Computed values

With DFT (PBEsol), we obtain for a sheet of ZrP2O6F2 (P-3m1) (2 layers) a CBM depth below vacuum of 3.71 eV.
Calculations on B1 cadmium selenide ([001] axis strained by +1.5%, remaining dimensions unchanged) with OFR2 yield a mean density of states in a window of roughly ±0.2 eV centred on EF of 0.261 states/eV per atom, a mean magnitude of the group velocity on the Fermi surface of 3.521 10⁵ m/s, an E_strained − E_unstrained of 1.307 meV atom⁻¹ and an applied uniaxial stress (σ > 0 for tension) of 1.730 GPa.
With AM05, we obtain for the niobium titanium nitride NbTiN (P4/nmm) (lattice fixed to that of NbCrN) a mean density of states in a window of roughly ±0.2 eV centred on EF of 0.618 states/eV per atom.
Calculations on PdRhLaSbAs (P4/nmm) with MACE-MPA-0 (machine-learned potential) yield an E_form of -0.98 eV atom⁻¹.
Calculations on Tl2Cu(SeO4)2·6H2O Tutton's salt with r2SCAN meta-GGA yield a B/G ratio of 2.87, a longitudinal speed of sound of 3.04 km s⁻¹, a shear sound velocity of 1.48 km s⁻¹, a mean sound speed of 1.67 km s⁻¹, a ΘD of 220 K and a minimum lattice contribution to the thermal conductivity of 0.66 W/(m·K).
With r2SCAN meta-GGA, we obtain for Nd5O4(TeO3)2Cl3 (C2/m) (remark: has imaginary modes) a most negative phonon frequency of -16 1/cm, a max. phonon frequency of 878 1/cm and a frequency of the highest longitudinal optical (LO) mode at the Γ point of 878 1/cm.
Calculations on SrPdAl9 intermetallic (P63/mmc) with r2SCAN meta-GGA yield an unscreened Drude ħω_p of 4.37 eV, a minimum unscreened plasma energy over polarizations of 4.18 eV, a lowest plasmon energy of 14.54 eV, a Q_LSP (−ε′/ε″) at 633 nm of 0.40, an αs (opaque sample) of 30 % and a daylight transmission at 10 nm thickness of 12 %.
Calculations on the rhodium gallium silicide Rh2GaSi (P4/mmm) with r2SCAN meta-GGA yield a ρλ product along the least favorable axis of 17.6 ×10⁻¹⁶ Ω m².